A substitutional Be impurity at the Al site in aluminum nitride (P42/mnm, tetragonal) was studied in DFT-HSE06 (remark: further charges may be stable), where its acceptor ionization energy (0/-) equals 1.19 eV and its (0/-) CTL below the CBM equals 4.01 eV.